Formula; Symmetry; Theory; Mean atomic volume [Å^3/atom]
orthorhombic Zr₃AlN; #63; DFT-PBEsol; 17
hexagonal Zr₅Sb₃P; #193; DFT-r2SCAN; 21
tetragonal MnNiPtZn; #119; DFT-r2SCAN; 13
Zr2PtNi3In2; P-4m2; vdW-DF3-opt1; 16
orthorhombic BaSrAgInP₂H₂; #53; DFT-r2SCAN; 21
orthorhombic Pd₈PtSb₂; #71; DFT-r2SCAN; 16
tetragonal CuTa₄W₅; #123; DFT-PBEsol; 16
Ni3Pt2; R-3m; DFT-r2SCAN; 13
monoclinic WRuN; #10; PET-OMAD-S (machine-learned potential); 11
orthorhombic AgCu₃; #74; EAM (force field); 13
ZrV3C2N2; Pmmm; PET-OMAD-S (machine-learned potential); 10
tetragonal SrAgTeF; #129; SevenNet-l3i5 (machine-learned potential); 23
orthorhombic LaRhC₂; #38; DFT-r2SCAN; 15
monoclinic Y₂V₄Al₃N₃; #15; DFT-r2SCAN; 14
monoclinic Pb₂Sn₃O₈; #12; SevenNet-l3i5 (machine-learned potential); 16
tetragonal RuCo₄; #87; PET-OMat-S (machine-learned potential); 11